Computed values

With r²SCAN, we obtain for cubic Nb6IrAu in Pm-3, no. 200 (remark: metallic, and in good metals electrons carry most of the heat) a bulk over shear modulus of 2.33, a longitudinal sound speed of 5.45 km/s, a transverse sound speed of 2.85 km/s, a mean sound speed of 3.19 km/s, a Debye temperature of 366 K and a minimum lattice thermal conductivity of 0.93 W/(m K).
With PET-OMat-S (machine-learned potential), we obtain for tetragonal MgCoNi2C in P4/mmm, no. 123 a shear modulus (Hill average) of 78.91 GPa, a Young's modulus (Hill average) of 206.8 GPa, an elastic constant C11 of 324.2 GPa, an elastic constant C12 of 108.7 GPa, an elastic constant C13 of 99.64 GPa and an elastic constant C33 of 374.8 GPa.
Calculations on tetragonal RbPO3 in P-421c, no. 114 with r²SCAN yield a density of 3.35 g/cm³, an energy above competing phases of 16 meV/atom and a cohesive energy of 4.96 eV/atom.
Calculations on a zinc vacancy defect in chalcopyrite-type ZnSiP2 (in the growth that favours it most) with r2SCAN with HSE06 band edges yield a formation energy with Fermi level in mid gap of 1.78 eV.
Calculations on chalcopyrite AgAlSe2 (+2% uniaxial strain along [001]) with B1WC yield a lowest optical phonon at the zone centre (negative if imaginary) of 29.76 cm⁻¹.
With PET-OMat-S (machine-learned potential), we obtain for cubic Ca6ZrSe8 in Fm-3m, no. 225 (-2.4% biaxial strain in the (111) plane) a volume of 27 Å³/atom.
Calculations on monoclinic Zn3Mn3O8 in C2/m, no. 12 with r2SCAN+U yield a Curie temperature of 122 K, a mean field temperature of 211 K, a Curie Weiss temperature of 210 K, a magnon bandwidth of 45 meV, a spin wave stiffness of 40 meV Å² and an exchange stiffness of 1.2 pJ/m.
Calculations on tetragonal HfAu in P4/nmm, no. 129 with r²SCAN yield a unscreened plasma energy of free electrons of 4.49 eV, a least unscreened plasma energy over polarisations of 3.72 eV, a lowest plasmon of 13.25 eV, a sunlight absorbed by an opaque piece of 49 %, a daylight through a 10 nm film of 22 % and a width of hyperbolic range of 0.00 eV.